DFT results

Within r²SCAN+rVV10, TiSc₂Rb₃Te₆ [C2/m] is found to have a unit cell volume (24 atoms) of 792.0 Å³ and a volume per atom of 33.00 Å³.
magnesium zirconate [R3c] was studied in DFT (PBE), where its volume of the conventional unit cell (hexagonal axes) equals 352.8 Å³ and its number of atoms in the cell equals 30.
Within r²SCAN+rVV10, lead hafnate [C2/m] is found to have a unit cell volume of 300.6 Å³ and a number of atoms in the cell of 20.
ZnPbBe₂Te₄ [P3m1] was studied in hybrid DFT (HSE06), where its unit cell volume equals 231.1 Å³ and its number of atoms in the cell equals 8.
Fe5Al8 [I-43m] was studied in DFT (r2SCAN), where its volume of the unit cell equals 683.8 Å³ and its number of atoms in the cell equals 52.
Within SevenNet-l3i5 (machine-learned potential), Ti₂Al₃ [R-3m] is found to have a unit cell volume (hexagonal axes) of 252.9 Å³ and a number of formula units Z of 3.
ScNiCsBr₆ [P312] was studied in r²SCAN+U+rVV10, where its conventional cell volume (Z = 1) equals 317.2 Å³.
tin(II) sulfide [Pmn2₁] was studied in rev-vdW-DF2, where its conventional cell volume (4 atoms) equals 99.03 Å³.
Within r²SCAN+rVV10, ReZr₆Te₂ [P-62m] is found to have a cell volume V (Z = 1) of 195.7 Å³ and a volume per atom of 21.74 Å³.
zirconium nitride bromide [R-3m] was studied in r²SCAN+rVV10, where its volume of the conventional unit cell (hexagonal axes, 18 atoms) equals 337.0 Å³.
Within DFT (PBEsol), ReRhSi3 [Pbcn] is found to have a volume of the conventional unit cell of 559.6 Å³ and a number of atoms in the cell of 40.
Os₃Zr₃Si₂B [P-62m] was studied in DFT (r2SCAN), where its unit cell volume (Z = 1) equals 135.2 Å³ and its volume per atom equals 15.02 Å³.
Within PET-OMat-S+D3(BJ) (machine-learned potential), KCsGe₂Cl₆ [P4/mmm] is found to have a cell volume V (10 atoms) of 287.8 Å³ and a volume per atom of 28.78 Å³.
Within DFT (r2SCAN), Ga₂Ge₂S₅ [Pna2₁] is found to have a unit cell volume (36 atoms) of 823.3 Å³ and a volume per atom of 22.87 Å³.
AlGa₃Sb₂Bi₂ [C2] was studied in DFT (PBE), where its cell volume equals 507.7 Å³ and its number of formula units Z equals 2.
Within MACE-MPA-0 (machine-learned potential), Ni₅Mg [Cmmm] is found to have a volume of the unit cell (12 atoms) of 141.0 Å³ and a volume per atom of 11.75 Å³.
Within DFT (r2SCAN), Y₂AsP [P4/mmm] is found to have a unit cell volume (4 atoms) of 95.28 Å³.
zirconium titanate [Pmma] was studied in PET-MAD-S 1.6+D3(BJ) (machine-learned potential), where its volume of the unit cell (12 atoms) equals 153.2 Å³ and its volume per atom equals 12.76 Å³.
Pb₅O₆ [R3c] was studied in DFT (r2SCAN), where its volume of the conventional unit cell (hexagonal axes, 66 atoms) equals 1173 Å³.
PbLi₂GeS₄ [I-42m] was studied in DFT (LDA), where its conventional cell volume equals 313.1 Å³ and its number of atoms in the cell equals 16.
Within MACE-MPA-0 (machine-learned potential), PdPtNi2O4 [C2/m] is found to have a conventional cell volume (16 atoms) of 179.9 Å³.
Within DFT (PBEsol), PbAg₂SiO₄ [I-4] is found to have a cell volume V of 226.0 Å³ and a number of formula units Z of 2.
Within BEEF-vdW, YbNaS₂ [R-3m] is found to have a unit-cell volume (hexagonal axes, Z = 3) of 274.8 Å³.
Within DFT (PBE), Cu₂YPS₂ [I4/mmm] is found to have a unit cell volume (Z = 2) of 250.8 Å³.